First-principles data

Task: estimate the r²SCAN with spin–orbit coupling result for LiSrBi in Pnma (remark: The undoped crystal's own electrons and holes change the coefficient by 10 μV/K or more up to 10¹⁸ per cm³ at 600 K and up to 10¹⁹ at 900 K, and the second set's often at heavier doping and lower temperature too. Those values hang on the gap, and on giving electrons and holes the same relaxation time. r2SCAN usually makes a gap too narrow).
Answer: undoped a-axis Seebeck coefficient at 300 K 625 uV/K, undoped a-axis Seebeck coefficient at 600 K 293 uV/K, undoped a-axis Seebeck coefficient at 900 K 190 uV/K, Sb (undoped, 300 K) -388 uV/K, Sb (undoped, 600 K) -162 uV/K and Sb (undoped, 900 K) -97 uV/K

Q: What does r²SCAN with spin–orbit coupling give for VF3 (vanadium(III) fluoride) in P2_1/c?
A: The V orbital magnetic moment (spin quantization axis along b) is -0.035 Bohr magnetons.

Q: What does r²SCAN+rVV10 shifted to the HSE06 gap give for Rb2NaAlP2 in Ibam?
A: The refractive index at 589 nm for light polarized along a is 2.61, the refractive index along the b axis at 589 nm is 2.60 and the refractive index nc at 589 nm is 2.70.

Task: estimate the r²SCAN+rVV10 result for AgReO2F4 in P-42_1m.
Answer: formation enthalpy -1.92 eV/atom

Q: What does PET-OMat-S+D3(BJ) (machine-learned potential) give for CsScTe2 in R3m?
A: The lowest q = 0 optical phonon frequency ν_opt (minus sign if imaginary) is 56.31 1/cm, the directionally averaged lattice thermal conductivity κL at 300 K is 2.136 W/(m K), the lattice thermal conductivity perpendicular to the c axis at 300 K is 2.350 W/(m K), the lattice contribution to the c-axis thermal conductivity at 300 K is 1.709 W/(m K) and the average lattice thermal conductivity of the isotopically pure crystal at 300 K is 2.151 W/(m K).

Task: estimate the HISS result for Sc4Bi3S in Cmmm.
Answer: DOS near EF (about ±0.2 eV) 0.281 states/eV per atom

Q: What does r²SCAN give for RbLiThO3 in Cmcm?
A: The r2SCAN gap without SOC is 4.40 eV.

Task: estimate the r²SCAN result for Sr10(PO4)6S in P-3.
Answer: theoretical band gap 3.89 eV